Calculated properties

the rubidium potassium bromide RbK2Br3 (P1) was studied in rev-vdW-DF2 (remark: doubtful: it includes the strain energy of another functional's geometry), where its ΔH_mix relative to RbBr (R3m) and KBr (R3m) equals 4.164 meV/atom.